DFT results

Formula & Space group & Functional & Result \\
\hline
As$_2$GeS$_2$Te$_2$ & Imm2 & r2SCAN & unit-cell volume (Z = 2) 372.8 Å³ \\
CuNiSb$_2$ & P$\bar{3}$m1 & r2SCAN & unit-cell volume 73.04 Å³; number of atoms in the cell 4 \\
Ca2ZnSi2O7 & P-421m & r2SCANh & unit cell volume (24 atoms) 303.1 Å³ \\
B2 ScAg & Pm-3m & PET-OMAD-S (machine-learned potential) & cell volume 38.63 Å³; number of atoms in the cell 2 \\
MnO$_3$Sm & Pnma & r2SCAN & cell volume 234.2 Å³; number of formula units Z 4 \\
Rb3InSb2 & Ibam & r2SCAN & unit-cell volume 1056 Å³; number of atoms in the cell 24 \\
SSeTh & Pnma & HSE06 & volume of the unit cell 283.1 Å³; number of formula units Z 4; volume per atom 23.59 Å³ \\
Rh$_7$W & Fm$\bar{3}$m & OFR2 & unit-cell volume 440.7 Å³; number of formula units Z 4 \\
BaN$_2$Na$_4$ & I4$_1$/amd & PW91 & volume of the conventional unit cell (28 atoms) 627.7 Å³ \\
MgAg2GeSSe3 & Cm & PBEsol & unit-cell volume 389.6 Å³; number of atoms in the cell 16; volume per atom 24.35 Å³ \\
Se$_2$Ti & I4$_1$/amd & PBEsol & conventional cell volume (12 atoms) 255.6 Å³ \\
AsO$_4$Sc$_5$ & Immm & HSE06 & conventional cell volume 258.2 Å³; number of formula units Z 2; volume per atom 12.91 Å³ \\